DFT results

At the DFT (r2SCAN) level, Ca2Pt2In (space group Immm, No. 71) shows a cell volume (Z = 2) of 225.5 Å³ and a volume per atom of 22.55 Å³. At the r2SCAN+rVV10 level, Ba3Au2Zn2Sb4 (space group P-3m1, No. 164) shows a cell volume of 329.3 Å³ and a number of atoms in the cell of 11.